Simulation summary

- TaTiGe (No. 69): hybrid DFT (HSE06) cell volume (Z = 8) 392.7 Å³
- Ti6RuRh (No. 139): DFT (r2SCAN) cell volume (16 atoms) 252.0 Å³
- Ga6P5As (No. 115): GFN1-xTB (tight binding) cell volume (12 atoms) 272.9 Å³
- K9Te3H2F (No. 164): PET-MAD-S 1.6 (machine-learned potential) cell volume 442.8 Å³, number of atoms in the cell 15
- Cu3AsS4 (No. 215): DFT (r2SCAN) cell volume 145.4 Å³, number of atoms in the cell 8
- Ir4Ga4AlB (No. 12): PET-OMAD-S (machine-learned potential) cell volume 287.8 Å³, number of formula units Z 2
- Cs2RbCrCl6 (Fm-3m): r²SCAN+U+rVV10 cell volume (40 atoms) 1248 Å³
- TiNb2N (P4/nmm): TM cell volume (Z = 2) 112.0 Å³